| compound | space group | case | theory | result |
|---|---|---|---|---|
| triclinic KScSn2Cl8 | P-1, No. 2 | - | r²SCAN+rVV10 | V/N 26.9 Å³ per atom |
| tetragonal Ti2NbSi2 | P4/mbm, No. 127 | neutral Si vacancy, 30-atom host supercell | EV93 | electronic DOS in a window of about ±0.4 eV centered on the Fermi energy 0.637 states/eV per atom |
| rhombohedral IrBi4 | R-3m, No. 166 | - | r²SCAN+rVV10 | elastic modulus c11 59.7 GPa; elastic modulus c12 35.2 GPa; elastic modulus c13 19.6 GPa; elastic modulus c33 29.6 GPa; elastic modulus c44 5.5 GPa; elastic modulus c14 0.2 GPa |
| monoclinic RbPO3 | P21/c, No. 14 | - | DFT-r2SCAN | hole eff. mass (b direction) 13 m_e; effective hole mass along a direction tilted 8° from the normal to the b–c plane 14 m_e |